CdAt2 [R-3m] by DFT-LDA (remark: doubtful) → reciprocal of the direction-averaged inverse hole effective mass 0.748 m_0
GaBPAs [Pmm2] by DFT (r2SCAN) → reciprocal of the direction-averaged inverse hole effective mass 0.216 m_0
Ruddlesden-Popper barium orthostannate [I4/mmm] by SCAN (remark: doubtful) → reciprocal of the direction-averaged inverse hole effective mass 1.840 m_0
Sc2O2Se [P-3m1] by EV93 → reciprocal of the direction-averaged inverse hole effective mass 0.495 m_0